Simulation summary

We ran r²SCAN on SnAg4P10 (No. 160) and found that its DOS(E_F) (with SOC) is 0.019 per eV per atom.